First-principles data

We ran PBEsol on Ni₂CoFeB₄ in Pm, No. 6 (uniaxially strained by +1.5% along [100]) and found that its calculated band-gap energy is 0.00 eV.